Computed values

We ran r2SCAN on magnesium titanium nitride (MgTi3N4) (space group #65) and found that its elastic stiffness C44 is 204 GPa, its elastic stiffness C55 is 194 GPa and its elastic stiffness C66 is 200 GPa.
We ran r2SCAN on intermetallic YbFe4Al8 (space group #139) and found that its site-projected magnetic moment of Yb is 0.10 Bohr magnetons and its site-projected magnetic moment of Fe is 2.04 Bohr magnetons.
We ran r²SCAN+rVV10 on TiW(111) [Fd-3m] [bcc (111)]/Cs2TeBr6(111) [Fm-3m] and found that its shortest nearest-neighbor distance across the interface is 2.55 Å and its dipole potential step across the interface is -0.938 eV.
When copper aluminum germanide (Cu12Al3Ge) (space group #123) is calculated with r2SCAN, the N(EF) is 0.28 per eV per atom.
When intermetallic Mg3Ni4Sn2 (space group #164) is calculated with r2SCAN, the reflectivity (450 nm) is 45 %, the reflectivity (550 nm) is 49 %, the reflectivity (633 nm) is 44 % and the reflectivity (650 nm) is 43 %.
We ran HSE06 on Ba3O6Te (space group #14) and found that its computed E_gap is 5.19 eV.
We ran Boltzmann equation in r²SCAN on Ag2V2Te3 (space group P63/mmc) (temperature: 300) and found that its mean fractional phonon linewidth ⟨Γ/ω⟩ at T = 300 K from r²SCAN is 7.8 % and its off-diagonal share of κ_lat at 300 K with the r2SCAN meta-GGA is 24 %.
We ran SevenNet-0+D3(BJ) (machine-learned potential) on RbNaCdS2 (space group I-4m2) and found that its polycrystalline shear modulus in the Voigt-Reuss-Hill approximation is 9.26 GPa, its Young's modulus E in the Hill approximation is 24.73 GPa, its elastic modulus C11 is 50.98 GPa, its elastic modulus C12 is 17.70 GPa, its elastic modulus C13 is 15.20 GPa and its elastic modulus C33 is 32.36 GPa.
We ran r2SCAN on the (10-11) C4NZr5 surface (space group #166) (half a layer of Zr termination above N) and found that its work function Φ is 3.05 eV.
When intermetallic YScIn (space group #129) is calculated with PBEsol, the lowest q = 0 optical phonon frequency ν_opt (minus sign if imaginary) is 66.88 cm^-1, the phonon resistivity ρph perpendicular to c at T = 300 K is 128.5 micro-ohm cm, the phonon-limited resistivity along the c axis at 300 K is 231.0 micro-ohm cm, the electron-phonon coupling parameter is 0.718 and the electronic mean free path at T = 300 K is 1.762 nm.
We ran r2SCAN on intermetallic PdPt5 (space group #65) and found that its Pd 4d electron count per atom (filled states) is 9.2, its centroid of the occupied Pd 4d PDOS (EF = 0) is -2.77 eV, its Pt 5d electron count per atom (filled states) is 8.9 and its centroid of the occupied Pt 5d PDOS (EF = 0) is -3.34 eV.
When Be6CdHgSe8 (space group F-43m) is calculated with TPSSh, the computed E_gap is 2.62 eV.
When intermetallic FePd2 (space group #63) (no spin) is calculated with r2SCAN, the volume per atom is 13.4 Å3/atom.
We ran r2SCAN on intermetallic ZrTiRh (space group #74) and found that its elastic stiffness C44 is 60.3 GPa, its elastic stiffness C55 is 72.1 GPa and its elastic stiffness C66 is 68.0 GPa.
We ran r²SCAN shifted to the HSE06 gap on BeGeLi2S4 (space group #82) and found that its E_onset (direct absorption, α = 1/μm) is 4.28 eV, its computed onset energy in excess of the band gap Eg is 0.39 eV, its E_onset (direct absorption, α = 10/μm) is 4.35 eV, its α at 589 nm (direct transitions only) is 0.00 per μm and its ideal solar cell efficiency η (thickness L = 0.5 μm, direct absorption) is 0.0 %.
When intermetallic Sr2Au7Sn (space group #115) is calculated with r2SCAN, the shortest Au–Au bond length is 2.66 Å, the Au–Sn nearest-neighbor distance is 2.85 Å and the Sr–Au nearest-neighbor distance is 3.25 Å.